{"compound": "BaO₆W₂", "space_group": "Cmcm", "method": "hybrid DFT (HSE06)", "highest magnetic moment on any atom [Bohr magnetons]": 0.20, "saturation magnetisation μ_0M_s [T]": 0.08}
{"compound": "Ag₂As₃CuSr₃", "space_group": "R32", "method": "r2SCAN+D3(BJ)", "mean density of states in a window of roughly ±0.4 eV centred on E_F [states/eV per atom]": 0.160, "mixing energy relative to SrCuAs and SrAgAs in the P6̄m2 structure [meV atom⁻¹]": -1.742}
{"compound": "Pd₄Sn₃Sr₂Zn", "space_group": "P4̄m2", "method": "DFT (r2SCAN)", "average volume per atom [Å3/atom]": 22.5}
{"compound": "carbon dioxide phase I", "method": "r2SCAN+rVV10", "main component V_zz of the EFG tensor at C [×10²¹ V/m²]": -3.60, "(V_xx − V_yy)/V_zz at the C site": 0.00, "main component V_zz of the EFG tensor at O [×10²¹ V/m²]": 7.36, "(V_xx − V_yy)/V_zz at the O site": 0.00, "magnitude of the O quadrupole coupling constant [MHz]": 4.56, "max. NQR freq. (O) [MHz]": 1.37}